DFT results

With r2SCAN, we obtain for Zr4CSb2P (P-3m1) an absorption cross section per unit volume of a small sphere in water from 400 to 700 nm of 14 μm²/μm³ and an absorption cross section per unit volume of a small sphere in water from 700 to 1350 nm of 5.4 μm²/μm³.
With r2SCAN, we obtain for Sn4PtPdLa2 (Pm) an absorption cross section per unit volume of a small sphere in water from 400 to 700 nm of 15 μm²/μm³ and an absorption cross section per unit volume of a small sphere in water from 700 to 1350 nm of 6.5 μm²/μm³.
Calculations on NiPt4Zn5 (P4/mmm) with r2SCAN yield an absorption cross section per unit volume of a small sphere in water from 400 to 700 nm of 21 μm²/μm³ and an absorption cross section per unit volume of a small sphere in water from 700 to 1350 nm of 5.5 μm²/μm³.
Calculations on Sc4AsPSe2 (P2/m) with r2SCAN yield an absorption cross section per unit volume of a small sphere in water from 400 to 700 nm of 12 μm²/μm³ and an absorption cross section per unit volume of a small sphere in water from 700 to 1350 nm of 16 μm²/μm³.
Calculations on Ir3TaTi2 (Pmma) with r2SCAN yield an absorption cross section per unit volume of a small sphere in water from 400 to 700 nm of 9.1 μm²/μm³ and an absorption cross section per unit volume of a small sphere in water from 700 to 1350 nm of 4.0 μm²/μm³.
With r2SCAN, we obtain for Co2La (P6/mmm) an absorption cross section per unit volume of a small sphere in water from 400 to 700 nm of 11 μm²/μm³ and an absorption cross section per unit volume of a small sphere in water from 700 to 1350 nm of 3.6 μm²/μm³.
Calculations on Ir2La2AsPO2 (P4mm) with r2SCAN yield an absorption cross section per unit volume of a small sphere in water from 400 to 700 nm of 10 μm²/μm³ and an absorption cross section per unit volume of a small sphere in water from 700 to 1350 nm of 6.6 μm²/μm³.
Calculations on Sn4Ni3MgLa2 (P-4m2) with r2SCAN yield an absorption cross section per unit volume of a small sphere in water from 400 to 700 nm of 17 μm²/μm³ and an absorption cross section per unit volume of a small sphere in water from 700 to 1350 nm of 8.0 μm²/μm³.
Calculations on ordered In0.5Ga2.5Sn2 (P4/mmm) with r2SCAN yield an absorption cross section per unit volume of a small sphere in water from 400 to 700 nm of 3.3 μm²/μm³ and an absorption cross section per unit volume of a small sphere in water from 700 to 1350 nm of 0.79 μm²/μm³.
Calculations on SrCu3Sn2 (C2/m) with r2SCAN yield an absorption cross section per unit volume of a small sphere in water from 400 to 700 nm of 19 μm²/μm³ and an absorption cross section per unit volume of a small sphere in water from 700 to 1350 nm of 6.9 μm²/μm³.
Calculations on LaAs2 (lanthanum diarsenide) (Cmce) with r2SCAN+rVV10 yield an absorption cross section per unit volume of a small sphere in water from 400 to 700 nm of 19 μm²/μm³ and an absorption cross section per unit volume of a small sphere in water from 700 to 1350 nm of 6.3 μm²/μm³.
With r2SCAN+rVV10, we obtain for ordered BiSb0.5As0.5 (R3m) an absorption cross section per unit volume of a small sphere in water from 400 to 700 nm of 6.8 μm²/μm³ and an absorption cross section per unit volume of a small sphere in water from 700 to 1350 nm of 2.7 μm²/μm³.
Calculations on Ir2RhTe6 (C2/m) with r2SCAN yield an absorption cross section per unit volume of a small sphere in water from 400 to 700 nm of 9.1 μm²/μm³ and an absorption cross section per unit volume of a small sphere in water from 700 to 1350 nm of 3.7 μm²/μm³.
With r2SCAN, we obtain for Sr2ZnAl7 (P-4m2) an absorption cross section per unit volume of a small sphere in water from 400 to 700 nm of 8.9 μm²/μm³ and an absorption cross section per unit volume of a small sphere in water from 700 to 1350 nm of 4.9 μm²/μm³.
With r2SCAN, we obtain for Sn3Pt4LaSr2 (P-4m2) an absorption cross section per unit volume of a small sphere in water from 400 to 700 nm of 23 μm²/μm³ and an absorption cross section per unit volume of a small sphere in water from 700 to 1350 nm of 7.4 μm²/μm³.
With r2SCAN+rVV10, we obtain for Bi6SnCa2 (C2/m) an absorption cross section per unit volume of a small sphere in water from 400 to 700 nm of 13 μm²/μm³ and an absorption cross section per unit volume of a small sphere in water from 700 to 1350 nm of 3.7 μm²/μm³.
Calculations on AlSc3C4 (Immm) with r2SCAN yield an absorption cross section per unit volume of a small sphere in water from 400 to 700 nm of 19 μm²/μm³ and an absorption cross section per unit volume of a small sphere in water from 700 to 1350 nm of 7.2 μm²/μm³.
Calculations on Ta2MoSi2 (P4/mbm) with r2SCAN yield an absorption cross section per unit volume of a small sphere in water from 400 to 700 nm of 13 μm²/μm³ and an absorption cross section per unit volume of a small sphere in water from 700 to 1350 nm of 4.7 μm²/μm³.
Calculations on CuRhCoGe (F-43m) with r2SCAN yield an absorption cross section per unit volume of a small sphere in water from 400 to 700 nm of 22 μm²/μm³ and an absorption cross section per unit volume of a small sphere in water from 700 to 1350 nm of 5.0 μm²/μm³.
With r2SCAN, we obtain for ordered TiTa0.5Nb0.5 (F-43m) an absorption cross section per unit volume of a small sphere in water from 400 to 700 nm of 16 μm²/μm³ and an absorption cross section per unit volume of a small sphere in water from 700 to 1350 nm of 5.1 μm²/μm³.
Calculations on Sn8RhLa2 (P4/mmm) with r2SCAN yield an absorption cross section per unit volume of a small sphere in water from 400 to 700 nm of 12 μm²/μm³ and an absorption cross section per unit volume of a small sphere in water from 700 to 1350 nm of 2.8 μm²/μm³.
With r2SCAN, we obtain for ordered Pd3In0.75Ga0.25 (P4/mmm) an absorption cross section per unit volume of a small sphere in water from 400 to 700 nm of 16 μm²/μm³ and an absorption cross section per unit volume of a small sphere in water from 700 to 1350 nm of 4.6 μm²/μm³.
With r2SCAN, we obtain for TiMn2Si (P4/mmm) an absorption cross section per unit volume of a small sphere in water from 400 to 700 nm of 12 μm²/μm³ and an absorption cross section per unit volume of a small sphere in water from 700 to 1350 nm of 4.9 μm²/μm³.
With r2SCAN, we obtain for Ca2RhCu2 (Immm) an absorption cross section per unit volume of a small sphere in water from 400 to 700 nm of 21 μm²/μm³ and an absorption cross section per unit volume of a small sphere in water from 700 to 1350 nm of 5.7 μm²/μm³.